Computed values

With DFT (r2SCAN), we obtain for monoclinic ScMgCa2S4 (P2/m) a mean atomic volume of 20.1 Å^3/atom.
With r2SCAN+rVV10, we obtain for Ba3SrPt2 (C2/m) an incompressibility of 17 GPa.
Calculations on the monoclinic V2NiSe4(010) surface (C2/m) (slab thickness = 5.0 Å) with DFT (PBEsol) yield a density of electronic states g(E) within roughly 0.2 eV on either side of the Fermi level of 0.541 states/eV per atom.
Calculations on orthorhombic CH3I (Pnma) with r2SCAN+rVV10 yield a Vzz(C) of 4.01 ×10²¹ V/m², an asymmetry parameter of the electric field gradient at C of 0.00, a Vzz(I) of 103 ×10²¹ V/m², an asymmetry parameter of the electric field gradient at I of 0.04, an absolute value of eQV_zz/h at the iodine nucleus of 1721 MHz and a highest I NQR frequency of 516 MHz.
With HSE06 with spin–orbit coupling, we obtain for conduction electrons in monoclinic TiBaGeO5 (C2/c) a thermopower at 300 K for a doping level of 1e+18 cm⁻³ of -562 μV K⁻¹, a thermopower at 300 K for a doping level of 1e+19 cm⁻³ of -367 μV K⁻¹, a thermopower at 300 K for a doping level of 1e+20 cm⁻³ of -196 μV K⁻¹ and a thermopower at 300 K for a doping level of 1e+21 cm⁻³ of -81 μV K⁻¹.
Calculations on monoclinic C2H12Ga2N2 (P2_1/c) with r2SCAN+D3(BJ) (remark: doubtful) yield a conduction-band effective mass of 1.09 m_e.
Calculations on MgSn2Se4 (C2) with r2SCAN+rVV10 shifted to the HSE06 gap yield a calculated absorption threshold measured from the band-gap energy of 0.27 eV, a photon energy at which the direct absorption coefficient reaches 10 μm⁻¹ of 1.96 eV, a direct-transition absorption coefficient α(589 nm) of 14 per μm and a limiting efficiency of a 0.5-micrometre-thick solar cell based on the direct absorption spectrum of 24.8 %.
With r2SCAN+rVV10, we obtain for hexagonal LaLiSb (P6_3/mmc) a shear modulus of 29 GPa and a Young's modulus of 74 GPa.
With PET-OMat-S+D3(BJ) (machine-learned potential), we obtain for rhombohedral As2S2Se (R-3m) a minimum optical phonon frequency ω_min at the Γ point (imaginary modes negative) of -41.40 cm⁻¹.
With DFT (r2SCAN), we obtain for trigonal SnLaRbBr6 (P312) ((11-20) in-plane biaxial strain of +2%, no out-of-plane cell relaxation) an energy relative to the unstrained structure of 2.274 meV/atom and a mean in-plane stress σ∥ (positive = tensile) of 0.415 GPa.
With DFT (r2SCAN), we obtain for the (011) surface of LaPd5Si2 (Immm) (ending in La over Pd and, on the other side, ending in Pd over Si) an averaged surface energy E_surf of 1.66 J/m2 and an average tensile surface stress (τ11 + τ22)/2 of 1.4 N/m.
Calculations on monoclinic Pb4VO8B (P2_1/c) with DFT (r2SCAN) yield an absolute value of eQV_zz/h at the boron nucleus of 2.62 MHz and a highest B NQR frequency of 1.31 MHz.